Calculated properties

r2SCAN meta-GGA predicts that barium orthovanadate (Ba$_{3}$V$_{2}$O$_{8}$) in R$\bar{3}$m has a thermal expansion coefficient along the a axis at 300 K of 22.0 10⁻⁶/K, a b-axis CTE at 300 K of 22.0 10⁻⁶/K and a linear thermal expansion coefficient along the c axis at 300 K of 2.1 10⁻⁶/K. r2SCAN meta-GGA gives Na$_{2}$PtH$_{4}$ in I4/mmm a thermal expansion coefficient along the a axis at 300 K of 36.0 10⁻⁶/K, a b-axis CTE at 300 K of 36.0 10⁻⁶/K and a linear thermal expansion coefficient along the c axis at 300 K of 50.0 10⁻⁶/K. r2SCAN meta-GGA predicts that LaY$_{7}$O$_{12}$ in C2/c has a thermal expansion coefficient along the a axis at 300 K of 6.4 10⁻⁶/K, a b-axis CTE at 300 K of 6.3 10⁻⁶/K and a linear thermal expansion coefficient along the c axis at 300 K of 6.7 10⁻⁶/K. r2SCAN meta-GGA gives TiRu$_{3}$O$_{8}$ in Immm a thermal expansion coefficient along the a axis at 300 K of 8.2 10⁻⁶/K, a b-axis CTE at 300 K of 3.7 10⁻⁶/K and a linear thermal expansion coefficient along the c axis at 300 K of 2.3 10⁻⁶/K. r2SCAN meta-GGA predicts that Ir6Sn5B2 in P-62m has a thermal expansion coefficient along the a axis at 300 K of 11.2 10⁻⁶/K, a b-axis CTE at 300 K of 11.2 10⁻⁶/K and a linear thermal expansion coefficient along the c axis at 300 K of 3.8 10⁻⁶/K. r2SCAN meta-GGA gives La$_{3}$Pt$_{4}$Zn$_{4}$ in Immm a thermal expansion coefficient along the a axis at 300 K of 13.4 10⁻⁶/K, a b-axis CTE at 300 K of 15.7 10⁻⁶/K and a linear thermal expansion coefficient along the c axis at 300 K of 10.0 10⁻⁶/K.